Calculated properties

Task: estimate the r2SCAN result for a Te-on-P substitution (site 4 of 4) in B3P2Sb (P3m1, trigonal) (1 in 16).
Answer: energy of substitution 2.97 eV